We ran DFT-r2SCAN on F<sub>6</sub>Rb<sub>2</sub>Ti in Fm-3m and found that its unit cell volume (Z = 4) is 625.9 Å³. When Al<sub>2</sub>K<sub>2</sub>Po<sub>3</sub>Te in Fmm2 is calculated with r2SCAN+SOC, the volume of the unit cell is 1117 Å³, the number of atoms in the cell is 32 and the volume per atom is 34.90 Å³. We ran DFT-PBE on As<sub>3</sub>BGa<sub>2</sub> in P3m1 and found that its unit cell volume (Z = 1) is 122.5 Å³. When Rb2ScPaSe4 in P2/m is calculated with r2SCAN+rVV10, the conventional cell volume is 231.4 Å³ and the number of atoms in the cell is 8. When Cu<sub>3</sub>Ge<sub>2</sub>Sr in C2/m is calculated with DFT-r2SCAN, the volume of the conventional unit cell (Z = 4) is 424.1 Å³. We ran DFT (LDA) on O<sub>8</sub>PbZr<sub>3</sub> in P-43m and found that its volume of the conventional unit cell is 133.8 Å³, its number of atoms in the cell is 12 and its volume per atom is 11.15 Å³. We ran DFT-PBE on Co5Pt11Sn2 in Cmmm and found that its volume of the unit cell (Z = 2) is 539.6 Å³. We ran DFT-r2SCAN on ThNpS2 in R-3m and found that its volume of the unit cell (hexagonal axes, 12 atoms) is 273.7 Å³ and its volume per atom is 22.81 Å³. We ran PET-OMat-S (machine-learned potential) on CPt<sub>4</sub> in Pm-3m and found that its cell volume (5 atoms) is 72.03 Å³. We ran DFT-PBEsol on tetragonal BiClO in P4/nmm and found that its volume of the unit cell (Z = 2) is 110.6 Å³ and its volume per atom is 18.44 Å³. When LaPt2Si2 in P4/nmm is calculated with DFT-r2SCAN, the volume of the unit cell (10 atoms) is 183.0 Å³. When Ge<sub>2</sub>NiTi<sub>2</sub> in C2/m is calculated with SevenNet-l3i5 (machine-learned potential), the volume of the unit cell is 300.1 Å³ and the number of atoms in the cell is 20. We ran DFT-r2SCAN on B<sub>7</sub>ReW in P-3m1 and found that its conventional cell volume is 149.6 Å³ and its number of atoms in the cell is 18. When Al<sub>5</sub>NiRh<sub>4</sub> in P4/m is calculated with PET-OMat-S (machine-learned potential), the conventional cell volume (10 atoms) is 132.6 Å³. When Re<sub>2</sub>Si<sub>2</sub>Th in Imma is calculated with DFT-r2SCAN, the unit cell volume (Z = 4) is 358.4 Å³ and the volume per atom is 17.92 Å³. We ran SCAN on AgBaSb in P-6m2 and found that its unit cell volume is 94.56 Å³ and its number of formula units Z is 1.